| formula | space group | system | theory | remark | result |
|---|---|---|---|---|---|
| Y2CBrCl | Cm, monoclinic | ordered variant in Cm | PET-OMAD-S+D3(BJ) (machine-learned potential) | - | atomic volume 21.2 Å^3/atom |
| trigonal lithium niobate | - | biaxial ε_∥ = -1%, (0001) plane | r2SCAN meta-GGA | - | E(ε) − E(0) 1.550 meV/atom; mean in-plane stress σ_∥ (positive = tensile) -2.391 GPa |
| CoLa2O5 | P1, triclinic | - | r²SCAN+U | - | energy above the convex hull 92 meV/atom; ρ_calc 5.66 g/cm^3 |
| InMg2AgSe4 | Pmn2_1, orthorhombic | - | r2SCAN meta-GGA | - | ρ_calc 4.49 g/cm^3; formation energy with respect to competing phases 7 meV/atom; cohesive energy of the solid 3.35 eV per atom |
| Cs2NdGdS4 | P-3m1 | - | r²SCAN+rVV10 | - | separation of the two highest valence bands in the VBM spin channel 0.00 eV |
| CaGeP2O8 | C2/c, monoclinic | - | r2SCAN meta-GGA | - | B/G ratio 1.49; speed of sound (longitudinal) 6.94 km/s; transverse wave speed c_T 4.13 km/s; average sound speed v_avg 4.57 km/s; Debye temp. 603 K; glass limit of κ_lat 1.7 W/mK |
| TiCoF6 | R-3, rhombohedral | at T = 300 K | r²SCAN+U | - | phonon thermal conductivity 4.2 W/mK; isotopically pure lattice thermal conductivity 4.2 W/mK; lattice thermal conductivity at a grain size of 100 nm 3.6 W/mK; phonon thermal diffusivity D_ph 1.6 mm²/s; volumetric heat capacity at constant volume 2.61 MJ/(m³ K); anharmonic phonon line width in % of frequency (heat-capacity-weighted average) 3.2 |
| Be2PbTl2F8 | R-3m, rhombohedral | - | r²SCAN+rVV10 | has imaginary modes; without LO-TO splitting | maximum zone-center phonon frequency (no LO-TO splitting) 831 cm^-1 |
| AlHf3N | Cmcm, orthorhombic | Co-on-Al substitution (Co(Al)), substitution level 1/6 | N12 | doubtful: the cell isn't fully relaxed | ΔE_sub 0.63 eV |
| MnAgSe2 | P-3m1, trigonal | - | r²SCAN+rVV10 | - | density of electronic states g(E) within roughly 0.2 eV on either side of the Fermi level 0.353 states/eV per atom; average electron speed at the Fermi level 4.082 10⁵ m/s; spin polarization near the Fermi level 99.24 %; maximum local spin moment 4.147 μB |
| BiZn2K2As | P-6m2, hexagonal | - | r²SCAN+rVV10 | - | bismuth 6p occupation number per atom 4.6; Bi 6p-band center vs. E_F (occupied states) -2.26 eV; arsenic 4s occupation number per atom 1.8; As 4s-band center vs. E_F (occupied states) -10.84 eV; arsenic 4p occupation number per atom 4.6; As 4p-band center vs. E_F (occupied states) -2.44 eV |
| CoNiCa2Si4O12 | C2, monoclinic | - | r²SCAN+U shifted to the HSE06 gap | - | refractive index at 589 nm at 33° to the c axis 1.72; n_b(589 nm) 1.74; principal refractive index at 589 nm (49° from a) 1.76 |